Simulation summary

compound; space group; method; free-carrier plasma frequency [eV]; Fermi velocity v_F (rms) [×10⁵ m/s]; product of resistivity and mean free path [×10⁻¹⁶ Ω m²]; smallest principal plasma frequency [eV]; maximum plasma frequency [eV]; resistivity scaling figure of merit ρλ for the best axis [×10⁻¹⁶ Ω m²]
orthorhombic ordered Zr0.5Ti0.5B2; Immm, orthorhombic; r2SCAN; 4.09; 7.52; 22.9; 4.00; 4.17; 22.0
Sc7C2Bi3; Cmmm; r2SCAN; 2.41; 3.19; 27.9; 0.99; 2.98; 17.9